First-principles data

We ran DFT (r2SCAN) on YFe4Ga8 in I4/mmm and found that its nearest-neighbour Fe–Ga distance is 2.53 Å and its nearest-neighbour Y–Ga distance is 2.97 Å.
We ran r²SCAN+rVV10 on CaCd2Sb2 in No. 164 and found that its nearest-neighbour Cd–Sb distance is 2.87 Å and its nearest-neighbour Ca–Sb distance is 3.23 Å.
When Pd2TiTe6 in C2/m is calculated with r²SCAN+rVV10, the nearest-neighbour Pd–Te distance is 2.67 Å and the nearest-neighbour Ti–Te distance is 2.76 Å.
When C13H16O2 in No. 5 is calculated with r²SCAN+rVV10, the nearest-neighbour H–O distance is 0.98 Å, the nearest-neighbour C–H distance is 1.08 Å, the nearest-neighbour C–O distance is 1.22 Å and the nearest-neighbour spacing d(C–C) is 1.39 Å.
When Cr3TiTe8 in No. 166 is calculated with r²SCAN+rVV10, the nearest-neighbour Cr–Te distance is 2.70 Å and the nearest-neighbour Ti–Te distance is 2.75 Å.
When Ti2Rh5Si in Pbam is calculated with DFT (r2SCAN), the nearest-neighbour Rh–Si distance is 2.45 Å and the nearest-neighbour Ti–Rh distance is 2.58 Å.
We ran DFT (r2SCAN) on BaNbO2(AsO4) in No. 14 and found that its nearest-neighbour As–O distance is 1.65 Å, its nearest-neighbour Nb–O distance is 1.78 Å and its nearest-neighbour Ba–O distance is 2.63 Å.
We ran r²SCAN+U+rVV10 on RbCoScCl6 in No. 5 and found that its nearest-neighbour Co–Cl distance is 2.45 Å, its nearest-neighbour Sc–Cl distance is 2.49 Å and its nearest-neighbour Rb–Cl distance is 3.23 Å.
We ran DFT (r2SCAN) on La3SnGe in Fmmm and found that its nearest-neighbour spacing d(Sn–Sn) is 2.94 Å and its nearest-neighbour La–Ge distance is 3.13 Å.
We ran DFT (r2SCAN) on Ca2La2Rh in P4/mmm and found that its nearest-neighbour La–Rh distance is 2.78 Å, its nearest-neighbour Ca–Rh distance is 2.97 Å and its nearest-neighbour spacing d(Ca–Ca) is 3.94 Å.
When Sr2Ni4GaGe3 in No. 115 is calculated with DFT (r2SCAN), the nearest-neighbour Ni–Ge distance is 2.40 Å, the nearest-neighbour Ni–Ga distance is 2.44 Å and the nearest-neighbour Sr–Ni distance is 3.21 Å.
We ran r²SCAN+rVV10 on Ta3SCl7 in No. 8 and found that its nearest-neighbour Ta–S distance is 2.39 Å and its nearest-neighbour Ta–Cl distance is 2.40 Å.